DFT results

NbRhSb [F-43m], (110) surface, 4.3 Å film | PBEsol+DMFT | electronic heat capacity coefficient γ 15.708 mJ/(mol K²)
Ta2NbAu6 [R-3m] | PBEsol+DMFT | electronic heat capacity coefficient γ 6.318 mJ/(mol K²)
Ta2MoS4Se2 [P-6m2], +3% biaxial strain in the (0001) plane | PBEsol+DMFT | electronic heat capacity coefficient γ 12.969 mJ/(mol K²)
Co2NiCu3 [P3m1], (11-20) surface, 3.7 Å film | PBEsol+DMFT | electronic heat capacity coefficient γ 187.74 mJ/(mol K²)
Ta3VN4 [P-6m2] | PBEsol+DMFT | electronic heat capacity coefficient γ 0.712 mJ/(mol K²)
TiTa2C3 [Immm], on the lattice of HfTa2C3 | PBEsol+DMFT | electronic heat capacity coefficient γ 4.794 mJ/(mol K²)
TiAu4 [I4/m] | PBEsol+DMFT | electronic heat capacity coefficient γ 8.510 mJ/(mol K²)
VB3 [C2/m] | PBEsol+DMFT | electronic heat capacity coefficient γ 2.208 mJ/(mol K²)
TiAuInGa [Pmmm] | PBEsol+DMFT | electronic heat capacity coefficient γ 5.708 mJ/(mol K²)
D019 MoCo3, -0.5% biaxial strain in the (0001) plane | PBEsol+DMFT | electronic heat capacity coefficient γ 16.672 mJ/(mol K²)
VPSe [Immm], +0.75% biaxial strain in the (001) plane | PBEsol+DMFT | electronic heat capacity coefficient γ 12.387 mJ/(mol K²)
ZrNbRu2 [Fm-3m] | PBEsol+DMFT | electronic heat capacity coefficient γ 9.700 mJ/(mol K²)
ordered Zr0.5Ti0.5Mn2 [F-43m] | PBEsol+DMFT | electronic heat capacity coefficient γ 23.898 mJ/(mol K²)
Sr2Ni2As2N [C2/m], +2% uniaxial strain along [001] | PBEsol+DMFT | electronic heat capacity coefficient γ 11.767 mJ/(mol K²)
CoPt4Zn [P4/mmm] | PBEsol+DMFT | electronic heat capacity coefficient γ 55.110 mJ/(mol K²)
HfV2As [Cmcm] | PBEsol+DMFT | electronic heat capacity coefficient γ 6.836 mJ/(mol K²)
HfZrVTe2Se4 [P1] | PBEsol+DMFT | electronic heat capacity coefficient γ 54.846 mJ/(mol K²)
ordered CoGa0.25Al0.75 [Pmmm] | PBEsol+DMFT | electronic heat capacity coefficient γ 2.450 mJ/(mol K²)
GdTiO3 [P63/mmc] | PBEsol+DMFT | electronic heat capacity coefficient γ 25.410 mJ/(mol K²)
MgCoAs (110) surface [Pnma], 5.0 Å film | PBEsol+DMFT | electronic heat capacity coefficient γ 20.982 mJ/(mol K²)
PdCo2NiGe2 [P3m1] | PBEsol+DMFT | electronic heat capacity coefficient γ 12.432 mJ/(mol K²)
Ni2CuSn [Amm2] | PBEsol+DMFT | electronic heat capacity coefficient γ 7.428 mJ/(mol K²)
Ni5Ag4 [I4/m] | PBEsol+DMFT | electronic heat capacity coefficient γ 105.39 mJ/(mol K²)
LiFePb2O6 [R3] | PBEsol+DMFT | electronic heat capacity coefficient γ 63.67 mJ/(mol K²)
NbWZr2S8 [P3m1], at 1.5 GPa | PBEsol+DMFT | electronic heat capacity coefficient γ 7.79 mJ/(mol K²)
CoSn2 [I4/mcm] | PBEsol+DMFT | electronic heat capacity coefficient γ 5.004 mJ/(mol K²)
RhIr4Al5 [P4/mmm] | PBEsol+DMFT | electronic heat capacity coefficient γ 4.06 mJ/(mol K²)
Y2CoNi4Si3 [P-4m2], -2% uniaxial strain along [100] | PBEsol+DMFT | electronic heat capacity coefficient γ 46.18 mJ/(mol K²)
Co3Zn [P4/mmm] | PBEsol+DMFT | electronic heat capacity coefficient γ 63.32 mJ/(mol K²)
Hf2FeN2 [I4/mmm] | PBEsol+DMFT | electronic heat capacity coefficient γ 10.490 mJ/(mol K²)
NiAsSe [Pmn21] | PBEsol+DMFT | electronic heat capacity coefficient γ 5.634 mJ/(mol K²)
CoAg2Cu2 [I4/mmm], -1% biaxial strain in the (001) plane | PBEsol+DMFT | electronic heat capacity coefficient γ 67.35 mJ/(mol K²)